Calculated properties

zinc-blende BeTe / PET-OMAD-S (machine-learned potential) / unit cell volume: 177.0 Å³ / number of formula units Z: 4
ScCrAs2 (R-3m, #166) / SevenNet-l3i5 (machine-learned potential) / unit cell volume (hexagonal axes, 12 atoms): 223.8 Å³
TaAsSe (Pbcm, #57) / TM / unit cell volume (Z = 4): 226.9 Å³
Ni2CoGe (I4/mmm, #139) / DFT-r2SCAN / unit cell volume (Z = 4): 179.7 Å³
BTe3O3F15 (P63/m) / rVV10 / unit cell volume (44 atoms): 634.5 Å³
LaAg2Si2 (I4/mmm, #139) / DFT-r2SCAN / unit cell volume (Z = 2): 197.8 Å³ / volume per atom: 19.78 Å³
Ga2PAs (P3m1, #156) / PBE+D4 / unit cell volume: 255.9 Å³ / number of atoms in the cell: 12
Y3Si2Br (P-3m1, #164) / PET-OMAD-S (machine-learned potential) / unit cell volume (Z = 1): 149.0 Å³
Hf3WOs2N (Fd-3m) / DFT-r2SCAN / unit cell volume (Z = 16): 1781 Å³ / volume per atom: 15.90 Å³
NiAuCu3In (P3m1) / HSEsol / unit cell volume: 81.66 Å³ / number of atoms in the cell: 6 / volume per atom: 13.61 Å³
LiLa3As2Te3 (P63/mcm) / DFT-PBE / unit cell volume: 481.9 Å³ / number of formula units Z: 2
Li3Ag2Cu (Amm2, #38) / PET-MAD-S 1.6 (machine-learned potential) / unit cell volume (12 atoms): 180.0 Å³
ScMg3Zn8 (P3m1, #156) / DFT-r2SCAN / unit cell volume: 193.6 Å³ / number of formula units Z: 1
Y5In2Sn (I4/mcm) / DFT-r2SCAN / unit cell volume: 924.2 Å³ / number of formula units Z: 4
AlPO4 (Cm) / DFT-PBE / unit cell volume (Z = 6): 685.4 Å³
ZnGeO3 ilmenite / r²SCAN+D3(BJ) / unit cell volume (hexagonal axes): 293.1 Å³ / number of atoms in the cell: 30 / volume per atom: 9.770 Å³
Ti3Ir2PtAl3 (P-62m, #189) / DFT (LDA) / unit cell volume (Z = 1): 133.1 Å³
rock-salt HfN / DFT-r2SCAN / unit cell volume (Z = 4): 92.68 Å³ / volume per atom: 11.59 Å³
GeSi6C (Pm) / DFT (LDA) / unit cell volume: 136.4 Å³ / number of formula units Z: 1 / volume per atom: 17.04 Å³
CoNiV4Se8 (P-1, #2) / DFT-PBEsol / unit cell volume: 227.0 Å³ / number of formula units Z: 1
Au2InAlTe4 (I-42m, #121) / r²SCAN+SOC / unit cell volume: 504.8 Å³ / number of atoms in the cell: 16 / volume per atom: 31.55 Å³
Sb4S3Te3 (Cm, #8) / PET-MAD-S 1.6+D3(BJ) (machine-learned potential) / unit cell volume (20 atoms): 578.5 Å³
ZnScAlSe3Te (P1) / DFT-PBEsol / unit cell volume: 186.9 Å³ / number of atoms in the cell: 7
YCo3B2 (P6/mmm, #191) / DFT-PBE / unit cell volume (6 atoms): 65.23 Å³